Calculated properties

| Compound | Symmetry | System | Method | Result |
|---|---|---|---|---|
| D022 TaNi3 | I4/mmm | +2.4% biaxial strain in the (100) plane, other dimensions held | DFT-HSE06 | lowest zone-centre optic mode frequency (negative when imaginary) 145.5 cm⁻¹ |
| KNaNdNbO₅ | P4/nmm | - | DFT-r2SCAN | m*_DOS (electrons) 0.88 m0; N_C (300 K) 2.1e+19 cm⁻³; splitting between the lowest and second-lowest conduction bands 0.37 eV; m_h* 1.8 m0; hole density-of-states effective mass 3.3 m0; effective density of states at the valence band edge at 300 K 1.5e+20 cm⁻³ |
| RaMoO₃ | P4/mmm | - | r²SCAN+U | calculated band-gap energy 0.00 eV |
| AuSn2 | P-3m1 | (0001) surface | r²SCAN+rVV10 | surface formation energy 0.78 J m-2 |
| Ca₃Ag₇Al₂ | R3̄m | - | DFT-r2SCAN | Ag 4d PDOS per atom integrated over occupied states 9.8; band center ε_4d − E_F of occupied Ag states -5.21 eV; Al 3p PDOS per atom integrated over occupied states 2.7; band center ε_3p − E_F of occupied Al states -3.04 eV |
| Sc₂PdGa₂ | C2/m | - | DFT-r2SCAN | CIELAB lightness L* 76; redness (a*) 1; CIELAB b* 8; C* (CIELAB color) 8 |
| Ti₃GaC | Cmcm | (010) facet, top layer a half layer of Ga, then 2 Ti | DFT-r2SCAN | mean tensile surface stress (τ_11 + τ_22)/2 2.3 N/m |
| La2BiCuS5 | Pnma | (101) surface, ending in LaS over Bi | DFT-r2SCAN | surface formation energy 0.58 J m-2 |
| V₂AlC (vanadium aluminum carbide) | R3̄m | - | DFT-r2SCAN | plasma energy ħω_p 2.80 eV; r.m.s. Fermi speed 2.02 ×10⁵ m/s; ρλ 14.2 ×10⁻¹⁶ Ω m²; lowest Drude plasma frequency 2.12 eV; ħω_p (max) 3.09 eV; ρ_0λ along the best axis 11.6 ×10⁻¹⁶ Ω m² |
| ordered W₀.₅Mo₀.₅Se₁.₅S₀.₅ | P6̄m2 | - | r²SCAN+rVV10 and r²SCAN | hole Fröhlich parameter α_h 0.023; polaron binding energy for holes 0.82 meV; polaron mass for holes 0.82 m0 |
| CrNiGe | P6̄2m | - | DFT-r2SCAN | elastic constant C11 235 GPa; elastic constant C12 85.6 GPa; elastic constant C13 105 GPa; elastic constant C33 219 GPa; elastic constant C44 86.4 GPa |
| Sr2Ag2Ge | C2/m | - | DFT-r2SCAN | ε_2^inter(0.5 eV) 48; ε_2^inter(0.75 eV) 39; ε_2^inter(1 eV) 27; ε_2^inter(1.25 eV) 18; ε_2^inter(1.5 eV) 16; ε_2^inter(2 eV) 13 |